First-principles data

Am2O6TiV in C2/m by r2SCAN+U -> magnetization M 0.0 μB per atom
Al2Br8Ti in Pnnm by r2SCAN+U+rVV10 -> bulk modulus divided by modulus of rigidity 1.81, longitudinal sound velocity vL 2.31 km/s, transverse elastic wave velocity vt 1.30 km/s, average elastic wave velocity vm 1.45 km/s, Debye temp. 138 K, minimum phonon thermal conductivity 0.28 W/mK